DFT results

B19 MoRh in Pmma, neutral Rh vacancy, Rh-rich | r2SCAN | unrelaxed formation energy 3.35 eV | change of net moment 0.0 μB
HgSn3SbP in P21/m, no. 11 | r2SCAN | formation energy 0.07 eV per atom